Calculated properties

Q: What does ensemble Monte Carlo (on r²SCAN's valleys corrected by HSE06) give for AsCdP (space group I2_12_12_1)?
A: The drop in electron drift velocity from its peak to its value at twice the peak field is 24 %, the maximum electron drift velocity is 0.93 10⁷ cm/s, the electric field to reach 90% of the maximum electron drift velocity is 17 kV/cm, the electron drift mobility in the field direction from Monte Carlo simulation is 600 cm²/Vs, the electric field at peak electron drift velocity is 23 kV/cm and the average carrier energy for electrons under a 100 kV/cm applied field is 0.762 eV.

Q: What does PET-OMat-S+D3(BJ) (machine-learned potential) give for CdSiS3 (space group R-3)?
A: The volume per atom is 19 Å3/atom.